With r2SCAN, we obtain for Sc5MgRu4 (space group P4/mmm) a plasma frequency of 5.08 eV, a rms Fermi velocity of 5.58 ×10⁵ m/s, a resistivity times mean free path of 11.4 ×10⁻¹⁶ Ω m², a lowest plasma frequency of 5.01 eV, a highest plasma frequency of 5.21 eV and a resistivity times mean free path along best axis of 11.2 ×10⁻¹⁶ Ω m². With r²SCAN+rVV10, we obtain for BaAsN (space group C2/m) a plasma frequency of 1.59 eV, a rms Fermi velocity of 2.47 ×10⁵ m/s, a resistivity times mean free path of 51.8 ×10⁻¹⁶ Ω m², a lowest plasma frequency of 1.53 eV, a highest plasma frequency of 1.65 eV and a resistivity times mean free path along best axis of 50.5 ×10⁻¹⁶ Ω m². With r2SCAN, we obtain for ordered MgHf0.5Zr0.5Rh2 (space group P4/mmm) a plasma frequency of 3.20 eV, a rms Fermi velocity of 5.17 ×10⁵ m/s, a resistivity times mean free path of 27.1 ×10⁻¹⁶ Ω m², a lowest plasma frequency of 3.10 eV, a highest plasma frequency of 3.38 eV and a resistivity times mean free path along best axis of 24.6 ×10⁻¹⁶ Ω m². Calculations on Y8P3NS3 (space group R-3m) with r2SCAN yield a plasma frequency of 2.99 eV, a rms Fermi velocity of 3.74 ×10⁵ m/s, a resistivity times mean free path of 23.9 ×10⁻¹⁶ Ω m², a lowest plasma frequency of 2.89 eV, a highest plasma frequency of 3.17 eV and a resistivity times mean free path along best axis of 22.8 ×10⁻¹⁶ Ω m². With r2SCAN, we obtain for Sr2Pd3Zn (space group P63/mmc) a plasma frequency of 3.35 eV, a rms Fermi velocity of 4.68 ×10⁵ m/s, a resistivity times mean free path of 23.8 ×10⁻¹⁶ Ω m², a lowest plasma frequency of 3.27 eV, a highest plasma frequency of 3.52 eV and a resistivity times mean free path along best axis of 21.3 ×10⁻¹⁶ Ω m². Calculations on Ag8In (space group I4/mmm) with r2SCAN yield a plasma frequency of 7.76 eV, a rms Fermi velocity of 12.3 ×10⁵ m/s, a resistivity times mean free path of 10.4 ×10⁻¹⁶ Ω m², a lowest plasma frequency of 7.64 eV, a highest plasma frequency of 8.00 eV and a resistivity times mean free path along best axis of 9.63 ×10⁻¹⁶ Ω m². Calculations on Cu2Au8Al (space group C2/m) with r2SCAN yield a plasma frequency of 7.12 eV, a rms Fermi velocity of 10.7 ×10⁵ m/s, a resistivity times mean free path of 10.8 ×10⁻¹⁶ Ω m², a lowest plasma frequency of 6.80 eV, a highest plasma frequency of 7.53 eV and a resistivity times mean free path along best axis of 9.75 ×10⁻¹⁶ Ω m². With r2SCAN, we obtain for Ru2MnGa (space group P4/mmm) a plasma frequency of 4.79 eV, a rms Fermi velocity of 4.38 ×10⁵ m/s, a resistivity times mean free path of 10.0 ×10⁻¹⁶ Ω m², a lowest plasma frequency of 4.57 eV, a highest plasma frequency of 5.18 eV and a resistivity times mean free path along best axis of 8.77 ×10⁻¹⁶ Ω m². With r2SCAN, we obtain for Ca8Pd2Zn (space group Cm) a plasma frequency of 2.32 eV, a rms Fermi velocity of 3.02 ×10⁵ m/s, a resistivity times mean free path of 30.1 ×10⁻¹⁶ Ω m², a lowest plasma frequency of 2.16 eV, a highest plasma frequency of 2.48 eV and a resistivity times mean free path along best axis of 26.9 ×10⁻¹⁶ Ω m². With r2SCAN, we obtain for Y3Cu2Si3 (space group Cmcm) a plasma frequency of 2.40 eV, a rms Fermi velocity of 2.79 ×10⁵ m/s, a resistivity times mean free path of 26.6 ×10⁻¹⁶ Ω m², a lowest plasma frequency of 1.85 eV, a highest plasma frequency of 2.73 eV and a resistivity times mean free path along best axis of 22.2 ×10⁻¹⁶ Ω m². Calculations on LaSc3Al8 (space group R3m) with r2SCAN yield a plasma frequency of 3.10 eV, a rms Fermi velocity of 3.49 ×10⁵ m/s, a resistivity times mean free path of 19.4 ×10⁻¹⁶ Ω m², a lowest plasma frequency of 2.68 eV, a highest plasma frequency of 3.29 eV and a resistivity times mean free path along best axis of 17.4 ×10⁻¹⁶ Ω m². With r2SCAN, we obtain for Rb2KCdF6 (space group P21/c) a plasma frequency of 0.80 eV, a rms Fermi velocity of 0.68 ×10⁵ m/s, a resistivity times mean free path of 54.4 ×10⁻¹⁶ Ω m², a lowest plasma frequency of 0.78 eV, a highest plasma frequency of 0.83 eV and a resistivity times mean free path along best axis of 52.1 ×10⁻¹⁶ Ω m². Calculations on TiVS2 (space group Pmma) with r2SCAN yield a plasma frequency of 1.64 eV, a rms Fermi velocity of 2.21 ×10⁵ m/s, a resistivity times mean free path of 44.6 ×10⁻¹⁶ Ω m², a lowest plasma frequency of 1.48 eV, a highest plasma frequency of 1.77 eV and a resistivity times mean free path along best axis of 39.2 ×10⁻¹⁶ Ω m². Calculations on BaInBi4 (space group F-43m) with r²SCAN+rVV10 yield a plasma frequency of 5.30 eV, a rms Fermi velocity of 9.28 ×10⁵ m/s and a resistivity times mean free path of 16.7 ×10⁻¹⁶ Ω m². With r2SCAN, we obtain for Pt6B (space group Fddd) a plasma frequency of 5.40 eV, a rms Fermi velocity of 3.95 ×10⁵ m/s, a resistivity times mean free path of 7.99 ×10⁻¹⁶ Ω m², a lowest plasma frequency of 5.06 eV, a highest plasma frequency of 5.78 eV and a resistivity times mean free path along best axis of 7.37 ×10⁻¹⁶ Ω m². Calculations on HfZr3Sn2N2 (space group P3m1) with r2SCAN yield a plasma frequency of 5.40 eV, a rms Fermi velocity of 6.68 ×10⁵ m/s, a resistivity times mean free path of 12.2 ×10⁻¹⁶ Ω m², a lowest plasma frequency of 3.37 eV, a highest plasma frequency of 6.17 eV and a resistivity times mean free path along best axis of 9.44 ×10⁻¹⁶ Ω m². Calculations on Ba2Pd4InBi3 (space group P-4m2) with r²SCAN+rVV10 yield a plasma frequency of 3.95 eV, a rms Fermi velocity of 5.23 ×10⁵ m/s, a resistivity times mean free path of 17.4 ×10⁻¹⁶ Ω m², a lowest plasma frequency of 2.40 eV, a highest plasma frequency of 4.53 eV and a resistivity times mean free path along best axis of 13.4 ×10⁻¹⁶ Ω m². Calculations on Pd6Cu2Ag (space group Fmmm) with r2SCAN yield a plasma frequency of 5.76 eV, a rms Fermi velocity of 4.95 ×10⁵ m/s, a resistivity times mean free path of 8.97 ×10⁻¹⁶ Ω m², a lowest plasma frequency of 5.33 eV, a highest plasma frequency of 6.14 eV and a resistivity times mean free path along best axis of 7.79 ×10⁻¹⁶ Ω m². With r2SCAN, we obtain for PtBi2S (space group R-3m) a plasma frequency of 6.76 eV, a rms Fermi velocity of 10.2 ×10⁵ m/s, a resistivity times mean free path of 11.5 ×10⁻¹⁶ Ω m², a lowest plasma frequency of 6.50 eV, a highest plasma frequency of 6.89 eV and a resistivity times mean free path along best axis of 11.3 ×10⁻¹⁶ Ω m². Calculations on Sr2Pd3Sn4Ge (space group P-4m2) with r2SCAN yield a plasma frequency of 4.25 eV, a rms Fermi velocity of 6.61 ×10⁵ m/s, a resistivity times mean free path of 19.0 ×10⁻¹⁶ Ω m², a lowest plasma frequency of 2.25 eV, a highest plasma frequency of 4.96 eV and a resistivity times mean free path along best axis of 14.2 ×10⁻¹⁶ Ω m². Calculations on half-Heusler ZrCoSn with r2SCAN yield a plasma frequency of 2.86 eV, a rms Fermi velocity of 2.48 ×10⁵ m/s and a resistivity times mean free path of 16.2 ×10⁻¹⁶ Ω m². With r2SCAN, we obtain for Ta2CuAu (space group Pmm2) a plasma frequency of 4.28 eV, a rms Fermi velocity of 5.02 ×10⁵ m/s, a resistivity times mean free path of 14.3 ×10⁻¹⁶ Ω m², a lowest plasma frequency of 3.46 eV, a highest plasma frequency of 4.86 eV and a resistivity times mean free path along best axis of 10.6 ×10⁻¹⁶ Ω m². Calculations on ordered YPt2Ge0.5Si1.5 (space group P-4m2) with r2SCAN yield a plasma frequency of 4.92 eV, a rms Fermi velocity of 5.94 ×10⁵ m/s, a resistivity times mean free path of 12.7 ×10⁻¹⁶ Ω m², a lowest plasma frequency of 3.47 eV, a highest plasma frequency of 5.51 eV and a resistivity times mean free path along best axis of 10.3 ×10⁻¹⁶ Ω m². With r2SCAN, we obtain for La5AuGa4Al15 (space group I4mm) a plasma frequency of 3.07 eV, a rms Fermi velocity of 3.65 ×10⁵ m/s, a resistivity times mean free path of 21.8 ×10⁻¹⁶ Ω m², a lowest plasma frequency of 2.81 eV, a highest plasma frequency of 3.18 eV and a resistivity times mean free path along best axis of 21.1 ×10⁻¹⁶ Ω m².